{"compound": "triclinic copper niobium oxide (Cu3Nb2O8)", "space_group": "P-1", "system": "T/K = 600", "method": "r²SCAN", "third-order force as a percentage of the second-order force for classical thermal displacements": 23, "percentage contribution of four-phonon processes to the scattering of heat-carrying phonons": 27, "coherence contribution to lattice thermal conductivity in percent": 32}